formula	symmetry	functional	cell volume V (12 atoms) [Å³]	volume per atom [Å³]
AgGa2AsS2	I-4m2	r²SCAN	264.5	22.04